Computed values

* Co7LiMn4Si4 (Immm, No. 71), dopants on nearby sites: DFT-HSE06 (remark: doubtful: it includes the strain energy of another functional's geometry) pair interaction energy (negative = attractive) -0.225 eV
* In25Tl2Pd18 (C2/m, No. 12), dopants on nearby sites: CHGNet 0.3.0 (machine-learned potential) pair interaction energy (negative = attractive) -0.024 eV